Computed values

CmSBr (Pmmn); HSE06; calculated minimum vertical gap between the valence and conduction bands 3.60 eV
MnCu$_{5}$Sn$_{2}$ (#123); r2SCAN; avg. Bader charge (Mn) 0.61 e; avg. Bader charge (Cu) -0.14 e; avg. Bader charge (Sn) 0.06 e
Ca2HgF6 (Immm); r2SCAN; calculated E$_{g}$^dir (with SOC) 3.53 eV
BaCrN$_{2}$ (#64); r2SCAN; elastic stiffness constant C$_{44}$ 25.2 GPa; elastic stiffness constant C$_{55}$ 15.5 GPa; elastic stiffness constant C$_{66}$ 11.0 GPa
RbAgSe3 (C2/c); r2SCAN+rVV10; average Bader volume per Rb atom 28.3 Å³; average Bader volume per Ag atom 24.3 Å³; average Bader volume per Se atom 31.1 Å³
distrontium silicate (#139); rigid-ion Morse (force field); single-crystal elastic constant C44 51.53 GPa; Hill-averaged Poisson ratio 0.320; polycrystalline longitudinal sound velocity 6.346 km s⁻¹; polycrystalline shear wave velocity 3.267 km s⁻¹; θ$_{D}$^el 469.5 K
HfZr$_{3}$Co$_{2}$ (#42); r2SCAN; hafnium 5d density of states at the Fermi energy per eV per hafnium atom 0.71; zirconium 4d density of states at the Fermi energy per eV per zirconium atom 0.76; cobalt 3d density of states at the Fermi energy per eV per cobalt atom 0.51
La$_{4}$PtTe$_{3}$ (#65); r2SCAN+rVV10; N(E$_{F}$) 0.65 per eV per atom
TlBaVS$_{4}$ (#11); r2SCAN; bandgap (r2SCAN, SOC not included) 1.76 eV
Ti$_{2}$GaC MAX phase, (10-10) surface, 10.5 Å film; HSE06 (remark: doubtful: it includes the strain energy of another functional's geometry); surface energy γ 2.9 J/m^2
lutetium oxyselenide (#194); vdW-DF-cx (remark: doubtful); electron effective mass 0.61 m_e
TiFeIrSn (#216); r2SCAN; Sn 5s orbital occupancy per atom 1.3; normalized first moment of the occupied Sn 5s projected density of states about E$_{F}$ -9.10 eV; Sn 5p orbital occupancy per atom 3.1; normalized first moment of the occupied Sn 5p projected density of states about E$_{F}$ -4.37 eV